| compound | space group | functional | volume of the unit cell (Z = 2) [Å³] |
|---|---|---|---|
| rubidium indium thorium telluride Rb3InTh2Te6 | C2/m | r²SCAN+rVV10 | 961.2 |